{"compound": "YMnC2", "space_group": "Amm2", "method": "r2SCAN", "g(E_F) [per eV per atom]": 0.30}
{"compound": "trigonal AgP₂ScSe₆", "space_group": "P-31c, #163", "system": "n-type carriers", "method": "HSE06 + spin-orbit coupling", "absolute Seebeck coefficient S(T = 600 K) at doping level N = 1e+18 cm⁻³ [μV/K]": -738, "absolute Seebeck coefficient S(T = 600 K) at doping level N = 1e+19 cm⁻³ [μV/K]": -539, "absolute Seebeck coefficient S(T = 600 K) at doping level N = 1e+20 cm⁻³ [μV/K]": -341, "absolute Seebeck coefficient S(T = 600 K) at doping level N = 1e+21 cm⁻³ [μV/K]": -141}